Task: estimate the GW (G₀W₀@r²SCAN) result for O6ScV2 [#8].
Answer: absolute energy difference between the majority- and minority-spin VBMs 3.14 eV, absolute energy difference between the majority- and minority-spin CBMs 0.12 eV, VBM quasiparticle weight Z 0.66 and quasiparticle renormalization factor Z at the CBM 0.68